[HSE06] SrSn₃Se₄ in #65: theoretical E_gap = 0.06 eV
[GW (G0W0@r²SCAN)] ordered Ga₀.₅Al₀.₅Sb in #160: theoretical E_gap = 1.19 eV
[HSE06] TaNbW₂Mo₈ in #2, +2.4% biaxial (100) strain at constant perpendicular cell length: theoretical E_gap = 0.00 eV
[r2SCAN] FeCo₄Ga₃ in #123: theoretical E_gap = 0.00 eV
[HSE06] NiCo(PO₄)₂ in #11: theoretical E_gap = 1.63 eV
[HSE06+D3] AlSiTe in R-3m: theoretical E_gap = 1.28 eV
[HSE06] Cs₂AuHCl₆ in #139: theoretical E_gap = 2.75 eV
[GW (G0W0@r²SCAN)] LaInO₃ in #194: theoretical E_gap = 3.95 eV
[r2SCAN] TiRuAs in #46: theoretical E_gap = 0.00 eV
[HSE06] Sr₄CaAu₂O₈ in #139: theoretical E_gap = 2.83 eV
[HSE06] NaRaY(BO3)2 in R-3: theoretical E_gap = 5.24 eV
[HSE06] CuMgInTe₃ in #8: theoretical E_gap = 1.38 eV